Q: What does r2SCAN with HSE06 band edges give for the V$_{Ag}$ defect in magnesium silver antimonide [I$\bar{4}$c2, no. 120] (4a position (0, 0, 0.25), optimal growth conditions for forming this defect)?
A: The defect formation energy at mid-gap is 0.03 eV.

Q: What does r2SCAN+SOC give for Si substituting for As (site 3 of 4) in Al4As3Sb [Cm] (1 in 12) (remark: doubtful: it includes the strain energy of another functional's geometry)?
A: The ΔE$_{sub}$ is 2.09 eV.